crystal & space group & theory & result \\
\hline
rhombohedral ZnAlBiTe & R3m & r2SCAN & cell volume V (hexagonal axes, 12 atoms) 365.4 Å³ \\
orthorhombic Cl & Cmce & r²SCAN+D3(BJ) & unit-cell volume 208.0 Å³; number of atoms in the cell 8 \\
NaScW2O8 & I-4 & PBE & conventional cell volume (Z = 2) 290.3 Å³; volume per atom 12.10 Å³ \\
Ba2PtSiO6 & P-3m1 & r2SCAN & unit-cell volume 142.7 Å³; number of atoms in the cell 10; volume per atom 14.27 Å³ \\
LuYOsAu & F-43m & PET-MAD-S 1.6 (machine-learned potential) & unit cell volume (Z = 4) 329.1 Å³; volume per atom 20.57 Å³ \\
orthorhombic ZrTiIr & Imma & r2SCAN & unit cell volume 210.0 Å³; number of atoms in the cell 12 \\
cubic Pt$_{3}$Al & Pm$\bar{3}$m & PBEsol & unit cell volume 58.08 Å³; number of atoms in the cell 4; volume per atom 14.52 Å³ \\
rhombohedral Mg$_{8}$As$_{4}$Br$_{3}$Cl & R$\bar{3}$m & PBE & conventional cell volume (hexagonal axes) 1105 Å³; number of formula units Z 3; volume per atom 23.03 Å³ \\
trigonal WMoSSe$_{3}$ & P3m1 & MACE-MPA-0+D3(BJ) (machine-learned potential) & volume of the unit cell 236.5 Å³; number of atoms in the cell 12 \\
Heusler AuCuZn2 & Fm-3m & PBE & unit cell volume (16 atoms) 236.0 Å³ \\
tetragonal ScInN$_{2}$ & P$\bar{4}$m2 & LDA & cell volume V 57.21 Å³; number of formula units Z 1 \\
trigonal Y$_{2}$Pt$_{5}$Bi & P$\bar{3}$m1 & r2SCAN & conventional cell volume 163.0 Å³; number of formula units Z 1 \\
cubic KLaTi$_{2}$O$_{6}$ & Fm$\bar{3}$m & PBEsol & unit-cell volume 469.7 Å³; number of formula units Z 4; volume per atom 11.74 Å³ \\
trigonal MgScTa$_{2}$N$_{4}$ & P$\bar{3}$m1 & r2SCAN & volume of the conventional unit cell (8 atoms) 84.48 Å³ \\
MoO3-II & P21/m & rVV10 & unit cell volume 103.3 Å³; number of formula units Z 2 \\
In2GaAlAs2P2 & Cm & HSE06 & unit cell volume 387.3 Å³; number of formula units Z 2 \\
W2MoSi6 & C2/m & PBE & unit-cell volume 245.6 Å³; number of formula units Z 2; volume per atom 13.64 Å³ \\
orthorhombic RuPdSi$_{2}$ & Pmn2$_{1}$ & MACE-MPA-0 (machine-learned potential) & cell volume (8 atoms) 113.5 Å³ \\
hexagonal SrCO$_{3}$ & P6$_{3}$/mmc & r2SCAN & volume of the conventional unit cell (Z = 2) 171.8 Å³; volume per atom 17.18 Å³ \\
stannite-type Cu$_{2}$CdSnTe$_{4}$ & - & HSE06+D3 & unit cell volume 461.4 Å³; number of formula units Z 2 \\
rhombohedral IrO$_{3}$ & R$\bar{3}$c & r2SCAN & conventional cell volume (hexagonal axes) 255.1 Å³; number of atoms in the cell 24 \\
Co3NiPt5 & Imm2 & r2SCAN & unit cell volume (Z = 2) 244.4 Å³; volume per atom 13.58 Å³ \\
TiAgB & R3m & r2SCAN & cell volume (hexagonal axes, Z = 6) 236.5 Å³ \\
orthorhombic Bi$_{2}$O$_{2}$(TeO$_{3}$) & Cmc2$_{1}$ & r²SCAN+D3 & volume of the conventional unit cell 508.8 Å³; number of atoms in the cell 32 \\
Ni3Fe & I4/mmm & r²SCAN+rVV10 & volume of the conventional unit cell (Z = 2) 85.80 Å³ \\
orthorhombic LaCuAl$_{3}$ & Fmm2 & HISS & unit-cell volume (Z = 4) 392.3 Å³ \\
hcp Gd & P63/mmc & PBEsol & volume of the conventional unit cell 62.66 Å³; number of atoms in the cell 2; volume per atom 31.33 Å³ \\
In2(CN2)3 & C2/m & r²SCAN+rVV10 & cell volume V 303.2 Å³; number of atoms in the cell 22; volume per atom 13.78 Å³ \\
cubic MgIn$_{2}$Cl$_{4}$ & Fd$\bar{3}$m & r2SCAN & conventional cell volume 1769 Å³; number of atoms in the cell 56 \\
tetragonal PbS & I4/mmm & r²SCAN+rVV10 & cell volume V 105.2 Å³; number of atoms in the cell 4 \\
antiperovskite Y$_{3}$SnC & - & HISS & volume of the conventional unit cell 115.9 Å³; number of atoms in the cell 5 \\
monoclinic Cu$_{6}$Zn$_{3}$Si & P2$_{1}$/m & r2SCAN & cell volume 243.6 Å³; number of atoms in the cell 20 \\